DFT results

rhombohedral Al2PAs (R3m, #160)
functional: PBEsol
remark: doubtful: it relaxed to a cell whose proportions differ from the given one's by over 8%
volume of the unit cell (hexagonal axes): 259.9 Å³
number of atoms in the cell: 12
volume per atom: 21.66 Å³

triclinic Li2InAlSSe3 (P1, #1)
functional: r2SCAN
cell volume V (8 atoms): 190.0 Å³
volume per atom: 23.75 Å³

orthorhombic PuI3 (Cmcm, #63)
functional: r2SCAN+rVV10
unit cell volume (16 atoms): 599.2 Å³
volume per atom: 37.45 Å³

tetragonal LaCo4AlO3N (P4mm, #99)
functional: r2SCAN
volume of the unit cell: 113.7 Å³
number of atoms in the cell: 10
volume per atom: 11.37 Å³

orthorhombic DyFeC2 (Amm2, #38)
functional: r2SCAN
unit cell volume: 98.72 Å³
number of formula units Z: 2

MgZnO2 (R-3m)
functional: RPBE
cell volume V (hexagonal axes): 123.0 Å³
number of atoms in the cell: 12

WTa2Co (R-3m)
functional: PET-OMat-S (machine-learned potential)
conventional cell volume (hexagonal axes): 193.0 Å³
number of atoms in the cell: 12
volume per atom: 16.08 Å³

tetragonal UNiIr2 (P4/mmm, #123)
functional: r2SCAN
conventional cell volume (Z = 1): 62.40 Å³

YTiO3Br (C2/m)
functional: r2SCAN
volume of the unit cell (24 atoms): 378.0 Å³

vaterite CaCO3 (Ama2 model)
functional: PET-OMat-S (machine-learned potential)
cell volume V: 256.9 Å³
number of atoms in the cell: 20

CoSb2O6 (P-31m)
functional: LDA
unit-cell volume (Z = 1): 98.61 Å³

monoclinic K2CaZnSTe2 (Cm, #8)
functional: LDA
conventional cell volume (Z = 2): 434.1 Å³

Ti6BeTe2 (P-62m)
functional: r2SCAN
unit cell volume (9 atoms): 155.3 Å³
volume per atom: 17.26 Å³

orthorhombic SnSi2CGe2 (Imm2, #44)
functional: r2SCAN
cell volume (12 atoms): 230.6 Å³

cubic Co3NiSi8 (Pm-3m, #221)
functional: r2SCAN+rVV10
unit cell volume: 150.2 Å³
number of formula units Z: 1
volume per atom: 12.51 Å³

CaNi (Cmcm)
functional: r2SCAN
unit cell volume: 174.8 Å³
number of formula units Z: 4

monoclinic FeRuO4 (P21/c, #14)
functional: r2SCAN
cell volume: 124.2 Å³
number of atoms in the cell: 12

tetragonal RuRh2In3 (P4/mmm, #123)
functional: r2SCAN
conventional cell volume: 98.47 Å³
number of atoms in the cell: 6

orthorhombic MoCoSiGe (Pmm2, #25)
functional: PBE
unit-cell volume: 159.4 Å³
number of formula units Z: 3

cubic TaAu3 (Fm-3m, #225)
functional: EAM (force field)
volume of the unit cell (Z = 4): 287.9 Å³
volume per atom: 18.00 Å³

tetragonal Ca4Pd3Pt (P4/mmm, #123)
functional: r2SCAN
cell volume: 170.3 Å³
number of formula units Z: 1
volume per atom: 21.29 Å³

MgTiPd4 (Cmmm)
functional: LDA
volume of the conventional unit cell: 174.6 Å³
number of atoms in the cell: 12

PtPdGeSi (Pmn21)
functional: PBEsol
conventional cell volume (8 atoms): 123.1 Å³

NbSe2I2 (C2/m)
functional: r2SCAN+D3(BJ)
unit cell volume (Z = 4): 605.7 Å³

cubic Cs3NaSe (Pm-3m, #221)
functional: HSE06
volume of the conventional unit cell (5 atoms): 351.7 Å³
volume per atom: 70.34 Å³

trigonal Al3BP3Sb (P3m1, #156)
functional: PBEsol
cell volume (Z = 1): 159.3 Å³

monoclinic Y6ScInN8 (P2/m, #10)
functional: PBE
volume of the unit cell: 226.0 Å³
number of formula units Z: 1

orthorhombic Co2RhNi3Mg6 (Immm, #71)
functional: HSE06
unit cell volume: 328.5 Å³
number of formula units Z: 2

rhombohedral SrAg2Zn (R3m, #160)
functional: LDA
unit cell volume (hexagonal axes, 12 atoms): 272.7 Å³

monoclinic FeCo4Ni8 (C2/m, #12)
functional: PBEsol
conventional cell volume: 271.7 Å³
number of atoms in the cell: 26

trigonal RbLiGeF6 (P312, #149)
functional: PET-MAD-S 1.6 (machine-learned potential)
unit cell volume: 138.3 Å³
number of atoms in the cell: 9
volume per atom: 15.36 Å³

cubic MgZnAl4O8 (F-43m, #216)
functional: PBEsol
cell volume: 532.4 Å³
number of atoms in the cell: 56